Simulation summary

Task: estimate the HSE result for MoSbO₄ (P4̄2₁m).
Answer: net magnetic moment 0.00 μB/formula unit

Q: What does r²SCAN give for K₂P₂TeO₈ (P4bm)?
A: The magnetic moment per formula unit is 0.00 μB.

Q: What does r²SCAN give for TiV₆Mo₃ (P2₁/m)?
A: The total spin moment per formula unit is 0.00 μB.

Task: estimate the GGA-PBEsol result for cementite-type Fe₃B.
Answer: net magnetic moment 5.02 μB per formula unit

Q: What does LDA give for VRuCoAg (Pmmm) (remark: another spin order may be lower)?
A: The total magnetic moment per formula unit is 0.82 μB.

Q: What does HSE give for Fe₂HfF₈ (I4̄2m) (remark: other calculations of this phase find no net moment)?
A: The net magnetic moment is 8.00 μB per formula unit.

Q: What does HSE give for CoPtGa₂O₆ (Pnnm) (remark: the magnetic order is undecided)?
A: The total magnetic moment is 0.00 μB per formula unit.

Q: What does r²SCAN give for Fe₂Pd₅Pt₂ (Cm)?
A: The magnetic moment is 9.3 μB per formula unit.